First-principles data

* orthorhombic SrAg3GaSe4 (Fdd2, no. 43): r2SCAN+rVV10 total magnetic moment per formula unit 0.00 μB
* orthorhombic Mn5Co (Cmmm, no. 65): WC net moment 0.01 μB/formula unit
* tetragonal MnFe2Ni3 (P4/mmm, no. 123): LDA (VWN) (remark: another spin order may be lower) magnetic moment 10.72 μB per formula unit
* orthorhombic ZrNi5B2 (Immm, no. 71): r²SCAN magnetic moment per formula unit 0.00 μB